Calculated properties

Cu3POSe3 in Cm by HSE06 with spin–orbit coupling => intrinsic S(600 K) along the σ_max axis -440 μV/K, intrinsic S(900 K) along the σ_max axis -298 μV/K, thermoelectric power of the undoped crystal along its second-best conducting axis at 600 K -757 μV/K, thermoelectric power of the undoped crystal along its second-best conducting axis at 900 K -515 μV/K, thermopower S at 900 K (undoped, direction of third-highest electrical conductivity) 176 μV/K
YSc2Pd4In in R-3m by r2SCAN => nearest-neighbour bond length d(Sc–Pd) 2.79 angstrom, nearest-neighbour bond length d(Pd–In) 2.83 angstrom, nearest-neighbour bond length d(Y–Pd) 2.86 angstrom
LaLuGeN2O2 in P3m1 by HSE06 => computed E_g 2.50 eV
Pd8Ga in I4/mmm by r2SCAN => average Pd Bader charge -0.10 e, average Ga Bader charge 0.77 e
Sc3VO in P4/mmm by r2SCAN => interband imaginary permittivity ε″ at 0.5 eV 33, interband imaginary permittivity ε″ at 0.75 eV 25, interband imaginary permittivity ε″ at 1 eV 19, interband imaginary permittivity ε″ at 1.25 eV 18, interband imaginary permittivity ε″ at 1.5 eV 17, interband imaginary permittivity ε″ at 2 eV 15
RbYIn2Br6 in R3, +1.6% biaxial strain in the (10-10) plane by HSE06 => cell parameter along the c axis 21.46 angstrom, ρ_calc 3.539 g/cm³, mean distance to the closest neighbouring atom 2.951 angstrom, shortest In–X distance (X in the first shell) 3.206 angstrom, longest In bond length in the first coordination shell 3.566 angstrom
RuNiCuGa in F-43m by PET-OMat-S (machine-learned potential) => formation energy -0.08 eV atom⁻¹
CsICl6 in R-3 by r2SCAN => cell volume per atom 31.3 A^3/atom
SrPd2AsH in Cmcm by r2SCAN => 4d-projected electron count per Pd site in the occupied bands 9.4, Pd 4d-band center vs. E_F (occupied states) -3.15 eV, 4s-projected electron count per As site in the occupied bands 1.7, As 4s-band center vs. E_F (occupied states) -11.61 eV, 4p-projected electron count per As site in the occupied bands 3.9, As 4p-band center vs. E_F (occupied states) -3.75 eV
Ag2F3 in C2/c by r2SCAN => formation energy -1.25 eV atom⁻¹
ZnAl2Cl8 in C2/m by r2SCAN+rVV10 => electron m* at 16° relative to the a axis 0.69 m₀, electron effective mass along the b axis 1.1 m₀, electron mass 16° off the ab-plane normal 1.2 m₀
Mg2ScWS3O3 in P1 by WC => formation energy -1.91 eV atom⁻¹
CaLaIrGa in Amm2 by r2SCAN => unscreened free-electron (Drude) plasma energy 3.17 eV, smallest eigenvalue of the unscreened plasma frequency tensor 2.98 eV, energy of the lowest plasmon mode 12.81 eV, plasmonic quality factor −ε_1/ε_2 at 633 nm 0.05, solar absorptance of an opaque sample 43 %, T_vis of a 10 nm film 26 %
RbNa2NpO5 in Immm by r2SCAN => 2p-projected electron count per O site in the occupied bands 4.7, VBM-referenced center of mass of the occupied O 2p partial DOS -2.08 eV
GaSb(110) (F-43m) on an AgGaS2(101) (I-42d) substrate by r2SCAN+rVV10 => work of separation 0.715 J/m², minimum interfacial distance 2.37 angstrom, dipole-induced potential shift at the interface -0.309 eV
V23C6 in Fm-3m by r2SCAN => shear modulus of elasticity 112 GPa, E-modulus 291 GPa, negative ratio of transverse to axial strain 0.30, ρ_calc 6.28 g/cm³, inverse volume compressibility 238 GPa, universal anisotropy index A^U 0.06